We ran r²SCAN on Zn5CdTe5Se (Cm) and found that its volume of the unit cell (24 atoms) is 687.1 Å³.
When ScAlB3 (Cmcm) is calculated with r²SCAN, the cell volume V (20 atoms) is 198.0 Å³ and the volume per atom is 9.900 Å³.